AgIrS2 [P21/m] was studied in r²SCAN, where its magnetic moment equals 0.0 Bohr magnetons per atom.